Computed values

## trigonal Zn₃In₂S₆ in P3m1
PET-OMat-S+D3(BJ) (machine-learned potential) results
conventional cell volume: 235.6 Å³
number of atoms in the cell: 11

## monoclinic zirconium triselenide in P2₁/m
optB86b-vdW results
volume of the conventional unit cell: 190.6 Å³
number of atoms in the cell: 8

## Al5N2Sb3 in Imm2
BEEF-vdW results
volume of the conventional unit cell: 403.7 Å³
number of atoms in the cell: 20

## orthorhombic In₃AlSb₂As₂ in Amm2
PET-OMAD-S (machine-learned potential) results
volume of the conventional unit cell (16 atoms): 478.1 Å³
volume per atom: 29.88 Å³

## orthorhombic LuNiC₂ in Amm2
PET-OMat-S (machine-learned potential) results
conventional cell volume: 92.18 Å³
number of atoms in the cell: 8

## tetragonal MoCu₂ in I4/mmm
SevenNet-0 (machine-learned potential) results
conventional cell volume: 79.43 Å³
number of formula units Z: 2

## rhombohedral ScCuBe₂ in R3̄m
DFT-r2SCAN results
volume of the conventional unit cell (hexagonal axes, Z = 9): 449.3 Å³

## orthorhombic C₂N₂S₂Se in Pnma
MACE-MPA-0+D3(BJ) (machine-learned potential) results
unit cell volume: 556.4 Å³
number of atoms in the cell: 28
volume per atom: 19.87 Å³

## cubic In₄Cu₄BiSb₃ in P4̄3m
DFT-r2SCAN results
unit cell volume: 270.7 Å³
number of formula units Z: 1

## orthorhombic ZrCoP in Pnma
DFT-r2SCAN results
cell volume V (Z = 4): 165.5 Å³

## monoclinic Ca₂Pd₂In₃ in C2/m
DFT-PBEsol results
unit cell volume (14 atoms): 312.5 Å³

## alpha-thallium metal
PET-OMAD-S (machine-learned potential) results
cell volume: 57.02 Å³
number of atoms in the cell: 2